Computed values

Formula; Space group; Case; Method; Remark; Result
Ba3SiCl2; Immm; (100) surface plane, t_film = 11.7 Å; DFT-r2SCAN; -; work function 2.2 eV
AgRuSbO6; C2/c; -; DFT-r2SCAN; -; "field gradient Vzz (Ag) -9.64 ×10²¹ V/m²; field gradient's asymmetry (Ag) 0.42; field gradient Vzz (Ru) 2.57 ×10²¹ V/m²; field gradient's asymmetry (Ru) 0.63; quadrupole coupling size (Ru) 28.6 MHz; highest NQR line (Ru) 8.05 MHz"
NbAl; Cmmm; -; DFT-r2SCAN; -; "width of hyperbolic range 0.00 eV; mean interband ε2 from 800 to 2500 nm 35"
CaLa2InO; P4/mmm; -; SG4; -; volume 24 Å³/atom
La4Bi3As; Cmmm; -; r²SCAN+rVV10; -; "colour CIELAB (L*) 66; colour CIELAB (a*) -2; colour CIELAB (b*) -5; colour CIELAB (C*) 5"
NaRuF6; P312; -; r²SCAN+SOC; -; "largest spin moment on one atom 2.180 μB; largest orbital moment on one atom, in size 0.031 μB"
FeRhAl2; P4/mmm; -; DFT-r2SCAN; -; "interband ε2 (0.5 eV) 68; interband ε2 (0.75 eV) 40; interband ε2 (1 eV) 36; interband ε2 (1.25 eV) 36; interband ε2 (1.5 eV) 36; interband ε2 (2 eV) 16"
Hf4PdHg; P4/mmm; -; DFT-PBEsol; -; "density of states within about 0.2 eV of the Fermi level 0.678 states/eV per atom; shear modulus (Hill average) 49.44 GPa; Young's modulus (Hill average) 132.1 GPa; elastic constant C11 207.0 GPa; elastic constant C12 81.38 GPa; elastic constant C13 122.1 GPa"
TaPCl; Cm; -; vdW-DF-C09; without LO-TO splitting; top optical phonon 458 cm-1
CaIrInSn; Cmc2_1; -; DFT-r2SCAN; -; "permittivity at 633 nm (ε1) -0.15; permittivity at 633 nm (ε2) 12"
Y3CrAl3Si2; P-62m; -; DFT-r2SCAN; -; "field gradient Vzz (Al) -2.40 ×10²¹ V/m²; field gradient's asymmetry (Al) 0.43; quadrupole coupling size (Al) 8.52 MHz; highest NQR line (Al) 2.47 MHz; field gradient Vzz (Si) -2.88 ×10²¹ V/m²; field gradient's asymmetry (Si) 0.04"
Sc3ZrAl8; R3m; (10-11) surface, ending in Sc over 3 Al, Sc, Al and Zr and, on the other side, ending in Al over Sc, 3 Al and Zr; DFT-r2SCAN; -; "mean surface energy 1.52 J/m²; mean tensile surface stress averaged over directions 1.6 N/m"